Calculated properties

At the r2SCAN+rVV10 with HSE06 band edges level, the point defect Sr(Cs) in anti-CdCl2-type cesium monoxide (R3̄m) shows an E_ZPL (hole capture, initial charge 0) of 1.73 eV, a Franck-Condon shift dFC for capture of a hole by a center of charge 0 of 0.50 eV, a mean phonon energy ħω for hole capture at q = 0 of 23 meV, a crossing-point barrier for nonradiative multiphonon hole capture by the center in charge state 0 of 0.75 eV, an emission maximum assuming radiative hole capture by a center of charge 0 of 1.23 eV and an emission bandwidth at 300 K for hole capture by a center of charge 0 of 0.39 eV.
At the r2SCAN with HSE06 band edges level, the point defect V(Nb) in β-bismuth orthoniobate (site 2i at 0.26 0.67 0.18) (remark: further charges may be stable) shows a ZPL of the conduction-band-to-defect transition (initial charge state -1) of 2.33 eV, an E_rel (e⁻ capture at q = -1) of 1.25 eV, a mean phonon energy of the q → q − 1 electron-capture transition with q = -1 of 96 meV and an emission bandwidth at 300 K for electron capture by a center of charge -1 of 0.84 eV.
According to r2SCAN with HSE06 band edges, the point defect Oᵢ in BaGa₄O₇ (Pmn2₁) (remark: further charges may be stable) has a ZPL of the conduction-band-to-defect transition (initial charge state -1) of 2.41 eV, an E_rel (e⁻ capture at q = -1) of 1.49 eV, a mean phonon energy of the q → q − 1 electron-capture transition with q = -1 of 55 meV, a lower bound on the electron–phonon coupling strength (Huang–Rhys S) for electron capture at defect charge -1 of 27.2, a classical electron capture barrier for charge state -1 of 0.14 eV and a luminescence peak if a centre of charge -1 captures an electron radiatively of 0.92 eV.
At the r2SCAN+rVV10 with HSE06 band edges level, the point defect Auᵢ in Au₂O₇Se₂ (Pba2) shows an E_ZPL (hole capture, initial charge 0) of 2.26 eV, a Franck-Condon shift dFC for capture of a hole by a center of charge 0 of 0.91 eV, a mean phonon energy ħω for hole capture at q = 0 of 33 meV, a crossing-point barrier for nonradiative multiphonon hole capture by the center in charge state 0 of 0.50 eV, an emission maximum assuming radiative hole capture by a center of charge 0 of 1.35 eV and an emission bandwidth at 300 K for hole capture by a center of charge 0 of 0.54 eV.
According to r2SCAN with HSE06 band edges, Al vacancy in InAlP2 (P-4m2) has a ZPL of the conduction-band-to-defect transition (initial charge state -1) of 1.24 eV, an E_rel (e⁻ capture at q = -1) of 0.20 eV, a mean phonon energy of the q → q − 1 electron-capture transition with q = -1 of 25 meV and a luminescence peak if a centre of charge -1 captures an electron radiatively of 1.05 eV.
At the r2SCAN+rVV10 with HSE06 band edges level, Na on Sr's site in rock-salt SrSe (Fm-3m) (remark: further charges may be stable) shows a ZPL of the conduction-band-to-defect transition (initial charge state 0) of 2.67 eV, an E_rel (e⁻ capture at q = 0) of 0.37 eV, a mean phonon energy of the q → q − 1 electron-capture transition with q = 0 of 20 meV, a lower bound on the electron–phonon coupling strength (Huang–Rhys S) for electron capture at defect charge 0 of 18.6, a classical electron capture barrier for charge state 0 of 3.61 eV and a luminescence peak if a centre of charge 0 captures an electron radiatively of 2.30 eV.
According to r2SCAN with HSE06 band edges, the point defect Cr(Ta) in Ba₂LaO₆Ta (C2/m) has an E_ZPL (hole capture, initial charge -2) of 2.72 eV, a Franck-Condon shift dFC for capture of a hole by a center of charge -2 of 0.88 eV, a mean phonon energy ħω for hole capture at q = -2 of 68 meV, a lower-bound Huang-Rhys factor for capture of a hole by the defect with charge -2 of 13.0, a crossing-point barrier for nonradiative multiphonon hole capture by the center in charge state -2 of 0.96 eV and an emission maximum assuming radiative hole capture by a center of charge -2 of 1.84 eV.
At the r2SCAN with HSE06 band edges level, the point defect V(O) in beta-BaO₈P₂Zr (site 2d at 1/3 2/3 0.05) (remark: further charges may be stable; The perfect crystal gains by a distortion that a defect or a carrier set off in another calculation, so it is probably unstable at 0 K, and these numbers are for the undistorted form) shows a ZPL of the conduction-band-to-defect transition (initial charge state +1) of 2.89 eV, an E_rel (e⁻ capture at q = +1) of 1.95 eV, a mean phonon energy of the q → q − 1 electron-capture transition with q = +1 of 79 meV and a classical electron capture barrier for charge state +1 of 0.11 eV.